CoPt3 (Pm-3m), -1.5% biaxial strain in the (001) plane
functional: PBEsol
lowest zone-center optical phonon frequency (negative if imaginary): 115.6 1/cm

HgZn3S3Te (R3m)
functional: PBEsol
mean atomic volume: 23 Å³/atom

zinc-blende GaAs, substitutional nickel on the gallium site
functional: r²SCAN with HSE06 band edges
(0/−) thermodynamic transition level above the valence band edge: 0.39 eV
(0/−) thermodynamic transition level below the conduction band edge: 0.97 eV
(−/2−) thermodynamic transition level above the valence band edge: 1.22 eV
(−/2−) thermodynamic transition level below the conduction band edge: 0.13 eV
measured: GaAs (F-43m): defect level above the valence band 0.21 eV (for Ni, deep acceptor), defect level above the valence band 0.35 eV (for Ni, acceptor, Ga site), defect level above the valence band 0.35 eV (single crystal, for Ni, acceptor, Ni3+/Ni2+, Ga site, Hall effect vs temperature), defect level below the conduction band 0.4 eV (for Ni, 0 K, second acceptor level, substitutional, DLTS)

Mg3HgSe4 (Pmn21, #31), (1 1 0) surface plane, top layer MgSe, then MgSe and MgSe
functional: r²SCAN+rVV10
Mg surface-atom displacement along the outward normal, referenced to the slab center: -0.52 Å
Se surface-atom displacement along the outward normal, referenced to the slab center: 0.16 Å